Compound & Symmetry & Case & Method & 3D migration barrier of interstitial H (HSE06) [eV] \\
\hline
BaCa$_2$V$_2$O$_8$ & R-3, #148 & ion: H, by: interstitial, directions: 3 & a search for hops corrected in HSE06 (with a learned potential, which alone relaxed some or all structures) & 0.525 \\